First-principles data

[DFT-r2SCAN] Fe5Ni2 (space group I4/mmm): reflectivity for light of wavelength 450 nm = 54 %, reflectivity for light of wavelength 550 nm = 59 %, reflectivity for light of wavelength 633 nm = 61 %, reflectivity for light of wavelength 650 nm = 61 %
[DFT-r2SCAN] tetragonal SnAl4Pt3La2 (space group P-4m2): reflectivity for light of wavelength 450 nm = 51 %, reflectivity for light of wavelength 550 nm = 48 %, reflectivity for light of wavelength 633 nm = 55 %, reflectivity for light of wavelength 650 nm = 56 %
[DFT-r2SCAN] orthorhombic IrRhNiZr (space group Pmmm): reflectivity for light of wavelength 450 nm = 62 %, reflectivity for light of wavelength 550 nm = 56 %, reflectivity for light of wavelength 633 nm = 51 %, reflectivity for light of wavelength 650 nm = 49 %
[DFT-r2SCAN] hexagonal Zn3PtRh2Zr3 (space group P-62m): reflectivity for light of wavelength 450 nm = 52 %, reflectivity for light of wavelength 550 nm = 54 %, reflectivity for light of wavelength 633 nm = 53 %, reflectivity for light of wavelength 650 nm = 53 %
[DFT-r2SCAN] orthorhombic PtW3Ta4 (space group Pmmm): reflectivity for light of wavelength 450 nm = 53 %, reflectivity for light of wavelength 550 nm = 62 %, reflectivity for light of wavelength 633 nm = 65 %, reflectivity for light of wavelength 650 nm = 65 %
[DFT-r2SCAN] orthorhombic Al4GaY (space group Immm): reflectivity for light of wavelength 450 nm = 74 %, reflectivity for light of wavelength 550 nm = 69 %, reflectivity for light of wavelength 633 nm = 71 %, reflectivity for light of wavelength 650 nm = 71 %
[r2SCAN+rVV10] monoclinic ordered La3SbSe1.5S0.5 (space group C2/m): reflectivity for light of wavelength 450 nm = 26 %, reflectivity for light of wavelength 550 nm = 26 %, reflectivity for light of wavelength 633 nm = 20 %, reflectivity for light of wavelength 650 nm = 19 %
[DFT-r2SCAN] monoclinic Pd2Rh2Ti3 (space group C2/m): reflectivity for light of wavelength 450 nm = 55 %, reflectivity for light of wavelength 550 nm = 54 %, reflectivity for light of wavelength 633 nm = 52 %, reflectivity for light of wavelength 650 nm = 52 %
[DFT-r2SCAN] tetragonal Al2Pt3 (space group I4/mmm): reflectivity for light of wavelength 450 nm = 40 %, reflectivity for light of wavelength 550 nm = 50 %, reflectivity for light of wavelength 633 nm = 63 %, reflectivity for light of wavelength 650 nm = 65 %
[DFT-r2SCAN] hexagonal Sn2Cu4Zr3 (space group P-62m): reflectivity for light of wavelength 450 nm = 48 %, reflectivity for light of wavelength 550 nm = 51 %, reflectivity for light of wavelength 633 nm = 53 %, reflectivity for light of wavelength 650 nm = 53 %
[DFT-r2SCAN] La6RhIr2Pt (space group R3): reflectivity for light of wavelength 450 nm = 46 %, reflectivity for light of wavelength 550 nm = 45 %, reflectivity for light of wavelength 633 nm = 41 %, reflectivity for light of wavelength 650 nm = 43 %
[r2SCAN+U] tetragonal Nb2Ti2BaO6 (space group P4/mmm): reflectivity for light of wavelength 450 nm = 36 %, reflectivity for light of wavelength 550 nm = 41 %, reflectivity for light of wavelength 633 nm = 39 %, reflectivity for light of wavelength 650 nm = 40 %
[DFT-r2SCAN] LiNiZnGa (space group F-43m): reflectivity for light of wavelength 450 nm = 49 %, reflectivity for light of wavelength 550 nm = 47 %, reflectivity for light of wavelength 633 nm = 53 %, reflectivity for light of wavelength 650 nm = 55 %
[DFT-r2SCAN] tetragonal Ag4Sc5Y (space group P4/mmm): reflectivity for light of wavelength 450 nm = 42 %, reflectivity for light of wavelength 550 nm = 45 %, reflectivity for light of wavelength 633 nm = 51 %, reflectivity for light of wavelength 650 nm = 51 %
[DFT-r2SCAN] monoclinic Au2La3Ge4 (space group C2/m): reflectivity for light of wavelength 450 nm = 44 %, reflectivity for light of wavelength 550 nm = 46 %, reflectivity for light of wavelength 633 nm = 48 %, reflectivity for light of wavelength 650 nm = 49 %
[DFT-r2SCAN] tetragonal GaInAu2La (space group P4/nmm): reflectivity for light of wavelength 450 nm = 42 %, reflectivity for light of wavelength 550 nm = 58 %, reflectivity for light of wavelength 633 nm = 59 %, reflectivity for light of wavelength 650 nm = 59 %